When dreyerite (BiVO4) is calculated with r²SCAN, the rms displacement along one axis (O, 0 K) is 6.6 pm, the rms displacement along one axis (O, 300 K) is 11.3 pm, the rms displacement along one axis (V, 0 K) is 3.8 pm, the rms displacement along one axis (V, 300 K) is 7.4 pm, the rms displacement along one axis (Bi, 0 K) is 3.4 pm and the rms displacement along one axis (Bi, 300 K) is 9.0 pm.

We ran r²SCAN on TeO3 (R-3c, no. 167) and found that its rms displacement along one axis (O, 0 K) is 5.3 pm, its rms displacement along one axis (O, 300 K) is 7.3 pm, its rms displacement along one axis (Te, 0 K) is 2.6 pm and its rms displacement along one axis (Te, 300 K) is 4.7 pm.